Calculated properties

orthorhombic Cs2Cu2HfSe4 (cesium copper hafnium selenide) (C222)
functional: r²SCAN+rVV10
5p-projected electron count per Cs site in the occupied bands: 6.0
cesium 5p band centre (filled states only, valence band top at zero): -8.60 eV
3d-projected electron count per Cu site in the occupied bands: 9.8
copper 3d band centre (filled states only, valence band top at zero): -1.54 eV
5d-projected electron count per Hf site in the occupied bands: 3.0
4p-projected electron count per Se site in the occupied bands: 4.8

monoclinic C9H18ClN (P21)
functional: r²SCAN+rVV10
2p-projected electron count per C site in the occupied bands: 3.0
carbon 2p band centre (filled states only, valence band top at zero): -4.37 eV
1s-projected electron count per H site in the occupied bands: 0.7
hydrogen 1s band centre (filled states only, valence band top at zero): -5.11 eV
2p-projected electron count per N site in the occupied bands: 3.2
nitrogen 2p band centre (filled states only, valence band top at zero): -6.73 eV

V5Mn4Ir (P4/mmm)
functional: r²SCAN
3d-projected electron count per V site in the occupied bands: 3.9
V 3d-band center vs. EF (occupied states): -2.09 eV
3d-projected electron count per Mn site in the occupied bands: 5.8
Mn 3d-band center vs. EF (occupied states): -2.57 eV
5d-projected electron count per Ir site in the occupied bands: 8.0
Ir 5d-band center vs. EF (occupied states): -3.99 eV

orthorhombic intermetallic YVNi2Sn2 (Pmn21)
functional: r²SCAN
4d-projected electron count per Y site in the occupied bands: 2.3
yttrium 4d band centre (filled states only, valence band top at zero): -2.07 eV
3d-projected electron count per V site in the occupied bands: 3.9
vanadium 3d band centre (filled states only, valence band top at zero): -1.51 eV
3d-projected electron count per Ni site in the occupied bands: 8.8
nickel 3d band centre (filled states only, valence band top at zero): -2.06 eV

BaNi2In (Pmma)
functional: r²SCAN
5p-projected electron count per In site in the occupied bands: 2.6
In 5p-band center vs. EF (occupied states): -2.12 eV

V6NiIr5 (P2/m)
functional: r²SCAN
3d-projected electron count per V site in the occupied bands: 3.9
V 3d-band center vs. EF (occupied states): -2.16 eV
3d-projected electron count per Ni site in the occupied bands: 8.8
Ni 3d-band center vs. EF (occupied states): -2.20 eV
5d-projected electron count per Ir site in the occupied bands: 7.9
Ir 5d-band center vs. EF (occupied states): -3.63 eV

triclinic K3NpMo2O10 (potassium neptunium molybdenum oxide) (P-1)
functional: r²SCAN+U
4d-projected electron count per Mo site in the occupied bands: 3.4
molybdenum 4d band centre (filled states only, valence band top at zero): -4.85 eV
2p-projected electron count per O site in the occupied bands: 4.7
oxygen 2p band centre (filled states only, valence band top at zero): -3.13 eV

monoclinic Cs6HI2Cl3 (C2/m)
functional: r²SCAN+rVV10
3p-projected electron count per Cl site in the occupied bands: 5.8
chlorine 3p band centre (filled states only, valence band top at zero): -2.55 eV

Cu5Au4 (I4/mmm)
functional: r²SCAN
3d-projected electron count per Cu site in the occupied bands: 9.8
Cu 3d-band center vs. EF (occupied states): -2.62 eV
5d-projected electron count per Au site in the occupied bands: 9.7
Au 5d-band center vs. EF (occupied states): -4.85 eV

Na2RuO3 (C2/c)
functional: r²SCAN
4d-projected electron count per Ru site in the occupied bands: 6.0
ruthenium 4d band centre (filled states only, valence band top at zero): -3.56 eV
2p-projected electron count per O site in the occupied bands: 5.0
oxygen 2p band centre (filled states only, valence band top at zero): -4.10 eV

h-MgO (P63/mmc)
functional: r²SCAN
2p-projected electron count per O site in the occupied bands: 5.5
oxygen 2p band centre (filled states only, valence band top at zero): -1.84 eV

trigonal intermetallic YAu2ZnGa2 (P-3m1)
functional: r²SCAN
4s-projected electron count per Ga site in the occupied bands: 1.3
Ga 4s-band center vs. EF (occupied states): -6.89 eV
4p-projected electron count per Ga site in the occupied bands: 2.7
Ga 4p-band center vs. EF (occupied states): -3.35 eV